First-principles data

r2SCAN+U gives Ni(NO3)3 (space group Ima2) a 44 component of the elastic stiffness tensor in Voigt notation of 19.1 GPa, a 55 component of the elastic stiffness tensor in Voigt notation of 3.7 GPa and a 66 component of the elastic stiffness tensor in Voigt notation of 6.3 GPa.
DFT-r2SCAN predicts that AlTaO4 (space group Pbcn) has a 11 component of the elastic stiffness tensor in Voigt notation of 412 GPa, a 12 component of the elastic stiffness tensor in Voigt notation of 183 GPa, a 13 component of the elastic stiffness tensor in Voigt notation of 193 GPa, a 22 component of the elastic stiffness tensor in Voigt notation of 441 GPa, a 23 component of the elastic stiffness tensor in Voigt notation of 164 GPa and a 33 component of the elastic stiffness tensor in Voigt notation of 427 GPa.
DFT-r2SCAN gives PdPtB (space group P2/m) a 46 component of the elastic stiffness tensor in Voigt notation of 5.8 GPa.
DFT-r2SCAN predicts that Sr₃MgRh₃ (space group #63) has a 11 component of the elastic stiffness tensor in Voigt notation of 85.2 GPa, a 12 component of the elastic stiffness tensor in Voigt notation of 33.5 GPa, a 13 component of the elastic stiffness tensor in Voigt notation of 38.9 GPa, a 22 component of the elastic stiffness tensor in Voigt notation of 74.1 GPa, a 23 component of the elastic stiffness tensor in Voigt notation of 43.6 GPa and a 33 component of the elastic stiffness tensor in Voigt notation of 90.3 GPa.
DFT-r2SCAN predicts that Ta₄InC₂As (space group #187) has a 11 component of the elastic stiffness tensor in Voigt notation of 314 GPa, a 12 component of the elastic stiffness tensor in Voigt notation of 85.3 GPa, a 13 component of the elastic stiffness tensor in Voigt notation of 174 GPa, a 33 component of the elastic stiffness tensor in Voigt notation of 313 GPa and a 44 component of the elastic stiffness tensor in Voigt notation of 143 GPa.
DFT-r2SCAN gives SrNb₄O₁₁ (space group #182) (remark: elastically unstable) a 11 component of the elastic stiffness tensor in Voigt notation of 167 GPa, a 12 component of the elastic stiffness tensor in Voigt notation of 219 GPa, a 13 component of the elastic stiffness tensor in Voigt notation of 114 GPa, a 33 component of the elastic stiffness tensor in Voigt notation of 374 GPa and a 44 component of the elastic stiffness tensor in Voigt notation of 86.9 GPa.
r2SCAN+rVV10 and r2SCAN gives Sn₂P₂Se₆ (space group #7) a 44 component of the elastic stiffness tensor in Voigt notation of 19.1 GPa, a 55 component of the elastic stiffness tensor in Voigt notation of 16.5 GPa, a 66 component of the elastic stiffness tensor in Voigt notation of 15.3 GPa, a 15 component of the elastic stiffness tensor in Voigt notation of -0.4 GPa, a 25 component of the elastic stiffness tensor in Voigt notation of 1.2 GPa and a 35 component of the elastic stiffness tensor in Voigt notation of 5.3 GPa.
DFT-r2SCAN predicts that MoPdPt₆ (space group #123) has a 11 component of the elastic stiffness tensor in Voigt notation of 356 GPa, a 12 component of the elastic stiffness tensor in Voigt notation of 219 GPa, a 13 component of the elastic stiffness tensor in Voigt notation of 220 GPa, a 33 component of the elastic stiffness tensor in Voigt notation of 355 GPa, a 44 component of the elastic stiffness tensor in Voigt notation of 112 GPa and a 66 component of the elastic stiffness tensor in Voigt notation of 121 GPa.